P-6m2 WN(10-10) on F-43m BAs(110) was studied in r2SCAN+rVV10, where its shortest nearest-neighbour distance across the interface equals 1.48 Å and its interface dipole equals -0.06 eV.